Task: estimate the DFT (r2SCAN) result for a GdB2/4H-SiC(000-1) Schottky contact.
Answer: interface energy 1.48 J/m²

Q: What does DFT (r2SCAN) give for monoclinic Cr3In2O8 (C2/m)?
A: The nearest neighbours (Cr–O) is 1.90 Å and the nearest neighbours (In–O) is 2.12 Å.

Q: What does DFT (PBEsol) give for hexagonal Mn3Ge (P63/mmc) (P = 4 GPa)?
A: The net magnetic moment is 1.07 μB per atom.
As measured, Mn3Ge (D0_22, I4/mmm) at ambient pressure has a saturation moment per atom of 0.23 μB (298 K, composition Mn3.4Ge).

Q: What does B3LYP give for monoclinic WPtO4 (P21/m) (NSP calculation)?
A: The computed band gap is 1.88 eV.